Computed values

Crystal & Space group & Theory & Result \\
\hline
orthorhombic YInB$_{2}$N$_{4}$ & Pmmm, #47 & PET-MAD-S 1.6 (machine-learned potential) & volume of the conventional unit cell 86.27 Å³; number of atoms in the cell 8; volume per atom 10.78 Å³ \\
CuAu-type copper gallium diselenide & - & PET-MAD-S 1.6 (machine-learned potential) & volume of the conventional unit cell (Z = 1) 87.38 Å³; volume per atom 21.84 Å³ \\